Computed values

Calculations on electrons in the conduction band of monoclinic In3AsS3 (Cm) with r2SCAN with spin–orbit coupling (remark: The undoped crystal's own electrons and holes change the coefficient by 10 μV/K or more up to 10¹⁸ per cm³ at 900 K, and the second set's often at heavier doping and lower temperature too. Those values hang on the gap, and on giving electrons and holes the same relaxation time. r2SCAN usually makes a gap too narrow. HSE06 gives these bands a gap of 1.25 eV) yield a Seebeck coefficient at 600 K (doping 1e+18 per cm³) of -345 μV/K, a Seebeck coefficient at 600 K (doping 1e+19 per cm³) of -164 μV/K and a Seebeck coefficient at 600 K (doping 1e+20 per cm³) of -54 μV/K.
With r²SCAN, we obtain for tetragonal intermetallic Ta3MoW2Al2 (I4mm) an energy of formation of -0.09 eV per atom.
Calculations on orthorhombic intermetallic Ca2Ni3Sn5 (Cmc21) with r²SCAN yield a mean Bader charge (Ca) of 1.34 e, a mean Bader charge (Ni) of -0.65 e and a mean Bader charge (Sn) of -0.14 e.
Calculations on C18H12BrNO3 (P1) with r2SCAN+rVV10 yield a volume of 10.8 Å³ per atom.
Calculations on BaCaMgBi2 (Cmc21) with r2SCAN+rVV10 yield an energy of formation of -1.01 eV per atom.
Calculations on tetragonal copper manganese aluminum telluride Cu2MnAlTe4 (I-42m) with r2SCAN with spin–orbit coupling yield a magnetic anisotropy constant of 0.20 MJ/m³, a magnetic anisotropy energy of 0.27 meV per magnetic atom, a magnetic anisotropy field of 2.3 T, a magnetic hardness parameter of 2.31, a bound on the energy product of 9 kJ/m³ and a spin magnetisation of 0.21 T.
With r²SCAN, we obtain for the (11-21) facet of hexagonal molybdenum nickel phosphide MoNiP (P-62m) (top layer NiP, then Mo) a work function of 4.68 eV.
With r²SCAN, we obtain for monoclinic SrBiCuOSe2 (P21/m) a mean on site force constant (Sr) of 85 N/m, a mean on site force constant (Bi) of 156 N/m, a mean on site force constant (Cu) of 38 N/m, a mean on site force constant (O) of 147 N/m and a mean on site force constant (Se) of 82 N/m.
With r2SCAN+rVV10 with HSE06 band edges, we obtain for Tl vacancy in TlCuThSe3 (Cmcm) a transition level above valence band (0/-1) of 0.03 eV and a transition level below conduction band (0/-1) of 2.23 eV.
Calculations on the (111) surface of CsCl-type RhIn (Pm-3m) (ending in In over Rh and, on the other side, ending in Rh over In) with r²SCAN yield a mean surface energy of 1.54 J/m² and a mean tensile surface stress averaged over directions of 2.3 N/m.
With r2SCAN+rVV10 with HSE06 band edges, we obtain for a phosphorene/MoSeS van der Waals heterostructure an electron barrier from the lower sheet into the upper of 0.495 eV.
Calculations on cubic intermetallic Y2RuAg (Fm-3m) with r²SCAN yield a states at the Fermi level per eV per atom of its element (Y 4d) of 0.56, a states at the Fermi level per eV per atom of its element (Ru 4d) of 0.42 and a states at the Fermi level per eV per atom of its element (Ag 4d) of 0.062.